Calculated properties

DFT-r2SCAN run on monoclinic GaIr₂Ca₂ (C2/c), 193Ir Mössbauer effect finished: Ir Mössbauer isomer shift with respect to iridium metal = 1.44 mm/s
DFT-r2SCAN run on cubic AlIrFeNb (F4̄3m), 193Ir Mössbauer effect finished: Ir Mössbauer isomer shift with respect to iridium metal = 1.18 mm/s
DFT-r2SCAN run on rhombohedral IrRh₃Ba₂O₁₂ (R3m), 193Ir Mössbauer effect finished: Ir Mössbauer isomer shift with respect to iridium metal = 0.93 mm/s
DFT-r2SCAN run on orthorhombic IrFe₁₄Mn (Cmmm), 193Ir Mössbauer effect finished: Ir Mössbauer isomer shift with respect to iridium metal = 0.98 mm/s
DFT-r2SCAN run on tetragonal Ir₄NiCr₃ (I4/mmm), 193Ir Mössbauer effect finished: Ir Mössbauer isomer shift with respect to iridium metal = 1.06 mm/s
DFT-r2SCAN run on cubic PtIrSc₂ (Fm3̄m), 193Ir Mössbauer effect finished: Ir Mössbauer isomer shift with respect to iridium metal = 1.67 mm/s, iridium quadrupole splitting Δ = 0.00 mm/s
DFT-r2SCAN run on SrIrPdGaSn (P4/nmm), 193Ir Mössbauer spectrum finished: Ir Mössbauer isomer shift with respect to iridium metal = 0.50 mm/s
DFT-r2SCAN run on hexagonal IrScGe (P6̄2m), 193Ir Mössbauer effect finished: Ir Mössbauer isomer shift with respect to iridium metal = -0.15 mm/s
r2SCAN+rVV10 run on Rb2TlIrCl6 (Pmmn), 193Ir Mössbauer spectrum finished: Ir Mössbauer isomer shift with respect to iridium metal = -2.01 mm/s
DFT-r2SCAN run on hexagonal Ir₃Zr₇ (P6₃mc), 193Ir Mössbauer effect finished: Ir Mössbauer isomer shift with respect to iridium metal = 2.94 mm/s
DFT-r2SCAN run on orthorhombic IrRhCo₄ (Immm), 193Ir Mössbauer effect finished: Ir Mössbauer isomer shift with respect to iridium metal = 0.56 mm/s
DFT-r2SCAN run on Cs4IrO4 (C2/m), 193Ir Mössbauer spectrum finished: Ir Mössbauer isomer shift with respect to iridium metal = 1.72 mm/s